Calculated properties

- Y<sub>5</sub>S<sub>4</sub> in R-3m, No. 166: r2SCAN colour CIELAB (L*) 82, colour CIELAB (a*) -1, colour CIELAB (b*) 30, colour CIELAB (C*) 30
- CoNi<sub>4</sub>Ga<sub>5</sub> in P4/mmm, No. 123: r2SCAN colour CIELAB (L*) 70, colour CIELAB (a*) -2, colour CIELAB (b*) -1, colour CIELAB (C*) 2
- Fe<sub>6</sub>AlSn in P4/mmm, No. 123: r2SCAN colour CIELAB (L*) 77, colour CIELAB (a*) 2, colour CIELAB (C*) 4
- MgAuGa<sub>2</sub> in Cmcm, No. 63: r2SCAN colour CIELAB (L*) 83, colour CIELAB (a*) 0.00, colour CIELAB (b*) -4, colour CIELAB (C*) 4
- DyMn<sub>2</sub>Si<sub>2</sub> in I4/mmm, No. 139: r2SCAN colour CIELAB (L*) 74, colour CIELAB (a*) 3, colour CIELAB (b*) 0.00, colour CIELAB (C*) 3
- SrNb<sub>4</sub>O<sub>6</sub> in P4/mmm, No. 123: r2SCAN colour CIELAB (L*) 71, colour CIELAB (a*) -3, colour CIELAB (b*) 11, colour CIELAB (C*) 12
- ScTi<sub>2</sub>B<sub>6</sub> in P6/mmm, No. 191: r2SCAN colour CIELAB (L*) 77, colour CIELAB (a*) -3, colour CIELAB (b*) 3, colour CIELAB (C*) 4
- La<sub>8</sub>NiRh<sub>2</sub>C in P2/m, No. 10: r2SCAN colour CIELAB (L*) 76, colour CIELAB (a*) 0.00, colour CIELAB (b*) 5, colour CIELAB (C*) 5
- Ni<sub>2</sub>Al<sub>9</sub> in P2<sub>1</sub>/c, No. 14: r2SCAN colour CIELAB (L*) 88, colour CIELAB (a*) -1, colour CIELAB (b*) -1, colour CIELAB (C*) 2
- ZrCoIrIn in F-43m, No. 216: r2SCAN colour CIELAB (L*) 74, colour CIELAB (a*) -5, colour CIELAB (b*) -2, colour CIELAB (C*) 5
- CaLa<sub>2</sub>Pd<sub>4</sub>As<sub>4</sub> in Pmmm, No. 47: r2SCAN colour CIELAB (L*) 70, colour CIELAB (a*) 1, colour CIELAB (b*) -3, colour CIELAB (C*) 4
- Sc<sub>6</sub>PdIn<sub>2</sub> in P-62m, No. 189: r2SCAN colour CIELAB (L*) 73, colour CIELAB (a*) 1, colour CIELAB (b*) 3, colour CIELAB (C*) 3
- Sr<sub>2</sub>Ni<sub>4</sub>SnGe<sub>3</sub> in P-4m2, No. 115: r2SCAN colour CIELAB (L*) 77, colour CIELAB (a*) 3, colour CIELAB (b*) 14, colour CIELAB (C*) 15
- In2Ta2NbSe6 in R32: r2SCAN colour CIELAB (L*) 66, colour CIELAB (a*) -5, colour CIELAB (b*) -3, colour CIELAB (C*) 5
- AgAuBi in F-43m, No. 216: r2SCAN colour CIELAB (L*) 77, colour CIELAB (a*) -6, colour CIELAB (b*) -12, colour CIELAB (C*) 13
- La<sub>2</sub>Au<sub>4</sub>Ga<sub>3</sub>Sn in P-4m2, No. 115: r2SCAN colour CIELAB (L*) 80, colour CIELAB (a*) -1, colour CIELAB (b*) 8, colour CIELAB (C*) 8